{"formula": "Ba4RhO2", "sg": "Cmcm", "xc": "r²SCAN+rVV10", "interband imaginary permittivity ε″ at 0.5 eV": 2.7, "interband imaginary permittivity ε″ at 0.75 eV": 5.7, "interband imaginary permittivity ε″ at 1 eV": 3.6, "interband imaginary permittivity ε″ at 1.25 eV": 5.6, "interband imaginary permittivity ε″ at 1.5 eV": 8.4, "interband imaginary permittivity ε″ at 2 eV": 15}
{"formula": "Nb4GeB2P", "sg": "P-6m2", "xc": "DFT-r2SCAN", "interband imaginary permittivity ε″ at 3 eV": 16, "interband imaginary permittivity ε″ at 5 eV": 15}
{"formula": "KMnTc2O8", "sg": "P-3m1", "xc": "DFT-r2SCAN", "interband imaginary permittivity ε″ at 0.5 eV": 6.1, "interband imaginary permittivity ε″ at 0.75 eV": 0.03, "interband imaginary permittivity ε″ at 1 eV": 0.00, "interband imaginary permittivity ε″ at 1.25 eV": 0.00, "interband imaginary permittivity ε″ at 1.5 eV": 0.12, "interband imaginary permittivity ε″ at 2 eV": 2.6}
{"formula": "Ba2PdCu3", "sg": "Fmmm", "xc": "DFT-r2SCAN", "interband imaginary permittivity ε″ at 3 eV": 9.0, "interband imaginary permittivity ε″ at 5 eV": 3.4}
{"formula": "Ti2Zn2Ga", "sg": "Cmmm", "xc": "DFT-r2SCAN", "interband imaginary permittivity ε″ at 0.5 eV": 47, "interband imaginary permittivity ε″ at 0.75 eV": 51, "interband imaginary permittivity ε″ at 1 eV": 47, "interband imaginary permittivity ε″ at 1.25 eV": 34, "interband imaginary permittivity ε″ at 1.5 eV": 26, "interband imaginary permittivity ε″ at 2 eV": 16}
{"formula": "BaPd4Sn2", "sg": "I4/mcm", "xc": "DFT-r2SCAN", "interband imaginary permittivity ε″ at 0.5 eV": 64, "interband imaginary permittivity ε″ at 0.75 eV": 44, "interband imaginary permittivity ε″ at 1 eV": 28, "interband imaginary permittivity ε″ at 1.25 eV": 17, "interband imaginary permittivity ε″ at 1.5 eV": 14, "interband imaginary permittivity ε″ at 2 eV": 10}
{"formula": "BaPd3In5", "sg": "Cmcm", "xc": "DFT-r2SCAN", "interband imaginary permittivity ε″ at 0.5 eV": 89, "interband imaginary permittivity ε″ at 0.75 eV": 63, "interband imaginary permittivity ε″ at 1 eV": 51, "interband imaginary permittivity ε″ at 1.25 eV": 26, "interband imaginary permittivity ε″ at 1.5 eV": 17, "interband imaginary permittivity ε″ at 2 eV": 10}
{"formula": "ordered Hf2Se2.5S0.5", "sg": "C2/m", "xc": "DFT-r2SCAN", "interband imaginary permittivity ε″ at 3 eV": 8.7, "interband imaginary permittivity ε″ at 5 eV": 8.0}
{"formula": "Mg5Rh4Pd", "sg": "P4/mmm", "xc": "DFT-r2SCAN", "interband imaginary permittivity ε″ at 0.5 eV": 57, "interband imaginary permittivity ε″ at 0.75 eV": 37, "interband imaginary permittivity ε″ at 1 eV": 19, "interband imaginary permittivity ε″ at 1.25 eV": 13, "interband imaginary permittivity ε″ at 1.5 eV": 13, "interband imaginary permittivity ε″ at 2 eV": 14}
{"formula": "La3Rh7Ge2", "sg": "R-3m", "xc": "DFT-r2SCAN", "interband imaginary permittivity ε″ at 3 eV": 15, "interband imaginary permittivity ε″ at 5 eV": 7.8}
{"formula": "Nb7Ru6B8", "sg": "P6/m", "xc": "DFT-r2SCAN", "interband imaginary permittivity ε″ at 0.5 eV": 48, "interband imaginary permittivity ε″ at 0.75 eV": 49, "interband imaginary permittivity ε″ at 1 eV": 39, "interband imaginary permittivity ε″ at 1.25 eV": 35, "interband imaginary permittivity ε″ at 1.5 eV": 38, "interband imaginary permittivity ε″ at 2 eV": 35}
{"formula": "MgRuPdSn", "sg": "F-43m", "xc": "DFT-r2SCAN", "interband imaginary permittivity ε″ at 3 eV": 10, "interband imaginary permittivity ε″ at 5 eV": 7.4}